Computed values

anatase TiO2; PBEsol, quasi-harmonic to first order; CTE ∥ c at room temperature (PBEsol): 3.9 ×10⁻⁶ K⁻¹ [measured: linear thermal expansion coefficient 8.19 10⁻⁶/K (anatase, along c, 313 K)]